Simulation summary

Pu3BrCl7 in P3m1 was studied in r2SCAN+rVV10, where its occupied Cl 3p band center relative to the Fermi level equals -4.80 eV.
Within r2SCAN+rVV10, tetradymite-type Hf2PTe2 in R-3m is found to have an occupied Te 5p band center relative to the Fermi level of -2.69 eV.
Within DFT-r2SCAN, RbNiPu2S4 in Cmcm is found to have an occupied Pu 5f band center relative to the Fermi level of -0.90 eV, a n(S 3p) per atom summed over filled states of 4.6 and an occupied S 3p band center relative to the Fermi level of -3.63 eV.
CsRb2ThI8 in P2/m was studied in r2SCAN+rVV10, where its occupied Th 5f band center relative to the Fermi level equals -2.20 eV, its n(I 5p) per atom summed over filled states equals 5.4 and its occupied I 5p band center relative to the Fermi level equals -2.51 eV.